Crystal  Symmetry  Functional  Remark  Result
Ti2Zn2C  R-3m  MACE-MPA-0 (machine-learned potential)  -  cell volume (hexagonal axes) 216.2 Å³; number of formula units Z 3
AcBO3  Pnma  r2SCAN  -  conventional cell volume 270.8 Å³; number of atoms in the cell 20; volume per atom 13.54 Å³
SbSiTe3  R-3  r2SCAN+rVV10  -  unit cell volume (hexagonal axes, 30 atoms) 972.6 Å³
Sc3Ag2Cu  P-3m1  HSE06  -  volume of the conventional unit cell (12 atoms) 232.1 Å³; volume per atom 19.34 Å³
TaNbAs2  P3m1  r2SCAN  -  unit cell volume 149.5 Å³; number of atoms in the cell 8; volume per atom 18.68 Å³
YAl3N4  Pmm2  SevenNet-0 (machine-learned potential)  -  unit cell volume (Z = 1) 98.43 Å³
ordered PtGe0.5Si0.5  P21  PET-MAD-S 1.6 (machine-learned potential)  doubtful  volume of the conventional unit cell 125.5 Å³; number of atoms in the cell 8
Cu2AgIn4  R-3m  HSE06  -  cell volume V (hexagonal axes) 445.3 Å³; number of formula units Z 3
Ge2Si  I-4m2  GFN1-xTB (tight binding)  -  cell volume V 282.4 Å³; number of atoms in the cell 12; volume per atom 23.53 Å³
Janus SnSSe  P3m1  PBE+D3(BJ)  -  volume of the unit cell (3 atoms) 72.09 Å³; volume per atom 24.03 Å³
InO(OH)  Pmn21  r2SCAN  -  volume of the conventional unit cell 80.16 Å³; number of formula units Z 2; volume per atom 10.02 Å³
Co3Pd  P-6m2  EAM (force field)  -  volume of the conventional unit cell 48.85 Å³; number of atoms in the cell 4; volume per atom 12.21 Å³
ilmenite NaBiO3  -  r2SCAN+rVV10  -  conventional cell volume (hexagonal axes, Z = 6) 421.2 Å³
Fe3Pt  Pmmm  r2SCAN  -  volume of the conventional unit cell 51.84 Å³; number of formula units Z 1; volume per atom 12.96 Å³
Co2Cu3AgAl4  Amm2  PBEsol  -  cell volume V 267.5 Å³; number of atoms in the cell 20
InAl2As3  Cc  r2SCAN+rVV10  -  unit-cell volume (24 atoms) 583.9 Å³